Calculated properties

crystal	symmetry	functional	remark	Fermi-level limit for hole doping measured upward from the top of the valence band [eV]	n-type doping limit (E_CBM − EF) [eV]
monoclinic In2O5Sr2	#12	r2SCAN with HSE06 band edges	-	0.92	-0.32
hexagonal HfO9Si3Sr	#188	r2SCAN with HSE06 band edges	-	1.60	0.96
orthorhombic CuKS3Zr	#63	r2SCAN with HSE06 band edges	only lower bounds	-0.55	-0.14
monoclinic AsBiIr2Ti2	#6	r2SCAN with HSE06 band edges	-	-0.19	0.17
monoclinic BaP3Pt2	#14	r2SCAN with HSE06 band edges	-	-0.29	-0.64
Sr2InTaO6	C2/m	r2SCAN with HSE06 band edges	-	1.90	1.47
tetragonal B24CMg2	#118	r2SCAN with HSE06 band edges	-	-0.38	1.44
orthorhombic CaO6Pt3	#65	r2SCAN with HSE06 band edges	-	-1.14	-0.05
orthorhombic In2O5Ti	#62	r2SCAN with HSE06 band edges	-	1.61	-0.68
MgZnO2	R-3m	r2SCAN with HSE06 band edges	-	0.54	0.58
chalcopyrite MgP2Si	-	r2SCAN with HSE06 band edges	-	0.28	-0.43
monoclinic Ga3N4Sc	#8	r2SCAN with HSE06 band edges	-	0.87	-0.89